1. trigonal CuScO (P3, no. 143): PET-MAD, harmonic, at constant volume, on a structure that the potential relaxed and DFT didn't harmonic heat capacity at 298 K by a learned potential 63.3 J/(mol K)
2. monoclinic HfTaN (C2/m, no. 12): r²SCAN E_hull 76 meV atom⁻¹, atomization energy per atom 7.58 eV/atom, D(E_F) 0.19 per eV per atom, Sommerfeld parameter γ from the bare DOS at E_F 1.32 mJ/(mol K²), mass density 14.5 g cm⁻³, DFT+SOC formation energy -1.211 eV/atom